When Mo3Ga on AlN(10-10) is calculated with r²SCAN, the interface energy per unit area is 2.45 J/m2.
When MgScSe₂ [R3̄m] is calculated with r²SCAN, the density of electronic states at εF is 0.52 per eV per atom.
We ran r²SCAN on Sc3SeS2 [Fddd] and found that its average volume per atom is 18.6 Å³/atom.
We ran r²SCAN on amorphous Al-doped SiO₂ (13 cation % Al) (remark: a learned potential made the glass) and found that its calculated band gap including tail states is 5.067 eV.